Sn2S3Se (Pm) / MACE-MPA-0+D3(BJ) (machine-learned potential) / cell volume (6 atoms): 138.2 Å³
SrAg2Ga3 (P6/mmm) / PBEsol / unit-cell volume: 118.3 Å³ / number of atoms in the cell: 6 / volume per atom: 19.72 Å³
Cd4P2I3 (Pbca) / optB86b-vdW / unit cell volume: 2084 Å³ / number of atoms in the cell: 72
ZrNbCo (Fddd) / r2SCAN / cell volume V: 797.3 Å³ / number of atoms in the cell: 48